DFT results

With r²SCAN, we obtain for the (110) surface plane of HfTaSn (I4/mmm) (outermost layer HfSn, subsurface Ta) a work function φ of 4.34 eV.

With r2SCAN+rVV10 with HSE06 band edges, we obtain for Pa-3 SrN2O6(110) on Fm-3m Li3Sb(110) a VBO (SrN<sub>2</sub>O<sub>6</sub> relative to Li<sub>3</sub>Sb) of -5.17 eV and a CBO (SrN<sub>2</sub>O<sub>6</sub> relative to Li<sub>3</sub>Sb) of -0.42 eV.

With r²SCAN, we obtain for ScMnAu4 (P4/mmm) an electronic density of states at the Fermi level N(E<sub>F</sub>) of 0.35 per eV per atom.

Calculations on Fm-3m LaBi(100) on P-3m1 La2O3(0001) with r2SCAN+rVV10 (remark: this method failed a lab check: work of separation) yield a work of separation (WoS) of 1.19 J m⁻².

Calculations on the Fd-3m YRh<sub>2</sub>(111)/P-6m2 InSe(0001) interface with r2SCAN+rVV10 (remark: this method failed a lab check: work of separation) yield a work of separation (WoS) of 1.77 J m⁻².

With r2SCAN+U shifted to the HSE06 gap, we obtain for YFeO3 (R-3c) a static index of refraction (electronic only) of 2.18, a high-frequency relative permittivity of 4.76, an optical constant n at 589 nm of 2.26, a long-wavelength Δn of 0.094, a birefringence Δn at 589 nm of 0.099 and an Abbe value of 20. Experimentally, YFeO3 (Pnma) has a size of the birefringence of 0.034 (single crystal, n_a - n_b, light along c, wavelengths 1100-1800 nm; later compensator data somewhat smaller, polarization rotation spectrum).

Calculations on I-42d CuAlSe2(101) on P63/mmc CuScO2(11-22) with r2SCAN+rVV10 with HSE06 band edges yield a VBO (CuAlSe<sub>2</sub> relative to CuScO<sub>2</sub>) of 1.40 eV and a CBO (CuAlSe<sub>2</sub> relative to CuScO<sub>2</sub>) of 0.0615 eV.

With r2SCAN+U, we obtain for Cs2MoF7 (C2/c) an energy above hull (E<sub>hull</sub>) of 0.0 meV atom⁻¹ and a D<sub>calc</sub> of 4.42 g/cc.

With r2SCAN+U, we obtain for Mn<sub>2</sub>P<sub>4</sub>O<sub>13</sub> (P2<sub>1</sub>/c) a D<sub>calc</sub> of 3.13 g/cc and an E<sub>compound</sub> − E<sub>competing</sub> phases of 10 meV atom⁻¹.

Calculations on Rb<sub>4</sub>InGe<sub>3</sub>Br<sub>12</sub> (Im-3m) with r2SCAN+rVV10 yield an average imaginary part of the interband relative permittivity (800–2500 nm) of 0.34.

Calculations on orthorhombic intermetallic LiAgZn14 (Amm2) with r²SCAN yield a magnetic moment of 0.00 Bohr magnetons per atom.

Calculations on Sr<sub>2</sub>Ti<sub>6</sub>O<sub>13</sub> (C2/m) with r2SCAN+U yield a maximum spin moment within an atomic sphere of 0.47 μB.

With r2SCAN+rVV10 with HSE06 band edges, we obtain for an I-42d ZnSiAs<sub>2</sub>(110)/P-4m2 AlGaAs<sub>2</sub>(112) [zincblende (110)] junction, coincidence cell 3 (remark: not checked against measurements) a VBO (ZnSiAs<sub>2</sub> relative to AlGaAs<sub>2</sub>) of 0.13 eV and a CBO (ZnSiAs<sub>2</sub> relative to AlGaAs<sub>2</sub>) of 0.08 eV.

Calculations on Fe<sub>2</sub>CuGe<sub>2</sub> (Pmma) with r²SCAN yield a mean Bader charge on iron atoms of 0.20 e, a mean Bader charge on copper atoms of -0.04 e and a mean Bader charge on germanium atoms of -0.18 e.

Calculations on Tm<sub>6</sub>Ni<sub>2</sub>Ga (Immm) with r²SCAN yield a V/N of 23.0 Å^3/atom.

With r2SCAN with HSE06 band edges, we obtain for F at the O position in La<sub>2</sub>ZnPdO<sub>6</sub> (P2<sub>1</sub>/c) (4e site (0.34, 0.21, 0.05)) a zero-phonon line for hole capture in charge state 0 of 2.14 eV, a d<sub>FC</sub> (hole capture, initial charge state 0) of 0.70 eV, a mean phonon energy ħω for hole capture at q = 0 of 47 meV, a lower bound on the electron–phonon coupling strength (Huang–Rhys S) for hole capture at defect charge 0 of 14.8, a classical activation barrier to radiationless hole capture at a centre of charge 0 of 0.74 eV and an emission peak energy for radiative hole capture in charge state 0 of 1.44 eV.

Calculations on NaNi<sub>3</sub>O<sub>5</sub> (P2<sub>1</sub>/m) with r²SCAN yield a D<sub>calc</sub> of 5.44 g/cc, an E<sub>compound</sub> − E<sub>competing</sub> phases of 85 meV atom⁻¹ and a cohesive energy E<sub>c</sub> of 4.41 eV atom⁻¹.

Calculations on NbTaV (Imma) (+3% shear strain between [100] and [001]) with SevenNet-l3i5 (machine-learned potential) yield a softest optical mode frequency at q = 0 (negative if unstable) of 73.70 cm⁻¹.

With r²SCAN, we obtain for Ba<sub>2</sub>SrSi<sub>6</sub>O<sub>12</sub>N<sub>2</sub> (P-3) (at T = 600 K) a frequency ω at which the normalized cumulative κ<sub>L</sub> of 100 nm grains reaches 50% of 106 cm⁻¹ and a frequency ω at which the normalized cumulative κ<sub>L</sub> of 100 nm grains reaches 90% of 640 cm⁻¹.

Calculations on double perovskite Sr<sub>2</sub>ScReO<sub>6</sub> with HSE yield a largest unsigned sphere-projected magnetic moment among rhenium sites of 0.90 μB.

Calculations on BaSr2Ag4 (Immm) with r²SCAN (remark: metallic, and in good metals electrons carry most of the heat) yield a B/G of 2.17, a P-wave velocity V<sub>P</sub> of 3.04 km s⁻¹, a shear wave velocity of 1.62 km s⁻¹, a mean sound speed of 1.81 km s⁻¹, a Debye temp. of 172 K and a lower limit of lattice thermal conductivity of 0.35 W m⁻¹ K⁻¹.

With r2SCAN+rVV10, we obtain for NaMgSbTe<sub>3</sub> (P2<sub>1</sub>/m) a ΔE<sub>f</sub> of -0.64 eV atom⁻¹.

With r2SCAN-L, we obtain for ReWZr<sub>2</sub>S<sub>8</sub> (P3m1) (remark: doubtful: it includes the strain energy of another functional's geometry) a ΔE<sub>f</sub> of -1.02 eV atom⁻¹.

With r²SCAN, we obtain for CsRe<sub>6</sub>S<sub>8</sub>Br<sub>3</sub> (P2<sub>1</sub>/c) a shortest Re–S distance of 2.39 Å, a shortest Re–Br distance of 2.55 Å and a shortest Cs–Br distance of 3.82 Å.